First-principles data

## Hf4CS5 (#12)
DFT (r2SCAN) results
Hf 5d electron count per atom (filled states): 2.8
C 2p electron count per atom (filled states): 3.4
C 2p-band center vs. E_F (occupied states): -3.75 eV
S 3p electron count per atom (filled states): 4.6
S 3p-band center vs. E_F (occupied states): -3.84 eV

## YAg2SnSe4 (P2/m)
DFT (r2SCAN) results
closest Ag–Se contact distance: 2.85 Å
closest Sn–Se contact distance: 2.86 Å
closest Y–Se contact distance: 2.86 Å

## WTi5 (R32)
EAM (force field) results
lowest ω_opt(Γ) (< 0 if imaginary): 102.3 1/cm

## metallic silver, migration of the W_{Ag}–v_{Ag} pair
DFT (r2SCAN) results
remark: The lowest form has the vacancy as far from the guest as the definition allows, so they may repel, and be kept together only by the definition
3D migration barrier: 1.07 eV
energy of the highest saddle point for an impurity jump: 1.07 eV
diffusion activation energy Q: 1.89 eV
vacancy formation energy: 0.86 eV
solute-vacancy binding energy (positive when binding is favorable): 0.04 eV

## ordered In0.6Ga0.4 (#15)
DFT (r2SCAN) results
E_form: 0.05 eV per atom

## NaZnSeH (#166), biaxial ε_∥ = +1.5%, (11-20) plane
DFT (PBEsol) results
volume: 18.4 Å^3/atom

## m-zirconium oxide, As_{O} center, 4e Wyckoff site, (x, y, z) = (0.43, 0.17, 0.66)
r2SCAN with HSE06 band edges results
remark: further charges may be stable
zero-phonon line (ZPL) for hole capture at q = -1: 3.34 eV
mean phonon energy of the q → q + 1 hole-capture transition with q = -1: 56 meV
photoluminescence peak energy for radiative recombination of a valence-band hole with the defect in charge state -1: 2.39 eV

## PbLaAlS4 (P21/m)
DFT (PBEsol) results
conduction-band effective mass: 0.78 mₑ

## Na2SrZnAs2 (#26)
DFT (r2SCAN) results
E_form: -0.81 eV per atom

## C13H12MnN8 (#2)
r2SCAN+rVV10 results
elastic constant C45: 0.2 GPa
elastic constant C46: 2.2 GPa
elastic constant C56: 0.1 GPa

## CaZnCoF6 (#163)
hybrid DFT (HSE06) results
theoretical direct band gap: 5.16 eV

## Cu2SiTe3 (#44)
r2SCAN+rVV10 results
G-modulus: 27.7 GPa
Young's modulus E: 72.2 GPa
Poisson's ratio: 0.30
density: 5.81 g/cm³
K: 61.6 GPa
A_U: 0.80
measured: Cu2SiTe3 (cubic or tetragonal): density 5.47 g/cm³ (300 K)

## In2TeSe (P-6m2), at 600 K
r2SCAN+rVV10 results
100 × F_cubic/F_harmonic at classical thermal displacements: 27
percent of heat-carrying phonon scattering due to four-phonon processes: 25
100 × κ_C/(κ_P + κ_C): 2

## Hf2MnIr (P4/mmm)
DFT (r2SCAN) results
N(E_F) including spin-orbit coupling: 0.22 per eV per atom
cohesive energy including spin-orbit coupling: 6.02 eV per atom

## monoclinic double perovskite Sr2HoSbO6, at T = 600 K
DFT (r2SCAN) results
100 × F_cubic/F_harmonic at classical thermal displacements: 20
percent of heat-carrying phonon scattering due to four-phonon processes: 16
100 × κ_C/(κ_P + κ_C): 28

## Gd2NiZn3 (#25), +0.75% [010] uniaxial strain
DFT (PBEsol) results
density of states within about 0.2 eV of the Fermi energy: 0.791 states/eV per atom
near-E_F spin polarization: 0.79 %
largest on-site spin moment: 6.840 μB
E_strained − E_unstrained: 0.228 meV per atom
uniaxial stress (+ tensile, − compressive): 0.684 GPa

## SrSn2As2 (#166), p-type conduction
HSE06+SOC results
maximum power factor divided by relaxation time at 300 K with a Seebeck coefficient magnitude of at least 100 μV/K: 3.7 ×10¹⁰ W/(m K² s)
maximum power factor divided by relaxation time at 600 K with a Seebeck coefficient magnitude of at least 100 μV/K: 15 ×10¹⁰ W/(m K² s)

## TiNb6Au (#38)
DFT (r2SCAN) results
theoretical energy gap: 0.00 eV

## Ba3CaSi8 (R32)
DFT (LDA) results
remark: doubtful: it includes the strain energy of another functional's geometry
E_form: -0.40 eV per atom

## cubic zinc(II) sulfide, Si_{S} center, at the allowed chemical potentials that minimize its formation energy
r2SCAN with HSE06 band edges results
defect formation energy at the valence band maximum (q = +4): 0.12 eV
defect formation energy at the valence band maximum (q = +3): 0.69 eV
defect formation energy at the valence band maximum (q = +1): 1.87 eV
defect formation energy at the valence band maximum (q = 0): 2.95 eV
defect formation energy at the valence band maximum (q = -1): 4.71 eV
defect formation energy at the valence band maximum (q = -2): 7.35 eV

## orthorhombic calcium silicon nitride, at T = 600 K
DFT (r2SCAN) results
phonon frequency at 50% of cumulative κ_lat (grain size 100 nm): 94 1/cm
phonon frequency at 90% of cumulative κ_lat (grain size 100 nm): 579 1/cm

## BaAsF (Cmcm), electrons
r2SCAN+SOC results
remark: The undoped crystal's own electrons and holes change the coefficient by 10 μV/K or more up to 10²¹ per cm³ at 300 K, up to 10²¹ at 600 K and up to 10²¹ at 900 K, and the second set's often at heavier doping and lower temperature too. Those values, of which some even have their sign reversed, hang on the overlap, and on giving electrons and holes the same relaxation time. r2SCAN can close a real gap. HSE06 gives these bands no gap
Seebeck coefficient α for a doping density of 1e+18/cm³ at 600 K: 0 μV/K
Seebeck coefficient α for a doping density of 1e+19/cm³ at 600 K: 0 μV/K
Seebeck coefficient α for a doping density of 1e+20/cm³ at 600 K: 0 μV/K
Seebeck coefficient α for a doping density of 1e+21/cm³ at 600 K: 1 μV/K

## spinel nickel orthogermanate, temperature: 600
r2SCAN+U results
relative weight of four-phonon processes in the scattering of heat-conducting phonons at 600 K (r2SCAN+U Boltzmann transport): 7.0 %
phonon mean free path at 50% cumulative lattice thermal conductivity at 600 K (BTE, r2SCAN+U): 66.8 nm

## HfNi2ZnAl4 (#139)
DFT (r2SCAN) results
theoretical energy gap: 0.00 eV

## Ca2ScHfAs4 (#10)
DFT (r2SCAN) results
elastic constant C44: 54.8 GPa
elastic constant C55: 53.6 GPa
elastic constant C66: 42.2 GPa
elastic constant C15: -20.5 GPa
elastic constant C25: 21.1 GPa
elastic constant C35: -0.6 GPa

## Cu2HfTe2S (#12)
DFT (r2SCAN) results
Cu 3d electron count per atom (filled states): 9.8
occupied Cu 3d band center relative to the valence band maximum: -3.02 eV
Hf 5d electron count per atom (filled states): 2.9
Te 5s electron count per atom (filled states): 1.8
occupied Te 5s band center relative to the valence band maximum: -11.84 eV
Te 5p electron count per atom (filled states): 4.5

## Sr2YGaS5 (Cmc21)
DFT (r2SCAN) results
elastic constant C11: 119 GPa
elastic constant C12: 28.3 GPa
elastic constant C13: 29.4 GPa
elastic constant C22: 64.4 GPa
elastic constant C23: 39.9 GPa
elastic constant C33: 68.1 GPa

## NpAmO3 (Pnma)
r2SCAN+U results
E_form: -3.34 eV per atom

## Ti3Pt2Au (P4/mmm)
DFT (r2SCAN) results
N(E_F) including spin-orbit coupling: 0.69 per eV per atom

## Hg2Mn6S7Se (#156)
DFT (PBEsol) results
remark: not the ground state
volume: 22.6 Å^3/atom

## Nb6Mo5Ru (#71)
DFT (r2SCAN) results
hyperbolic bandwidth: 0.00 eV
absorptive part ε_2 of the interband dielectric function averaged from 800 to 2500 nm: 41

## β-moly disilicide (#180)
DFT (r2SCAN) results
Bader volume averaged over Mo sites: 14.2 Å^3
Bader volume averaged over Si sites: 12.8 Å^3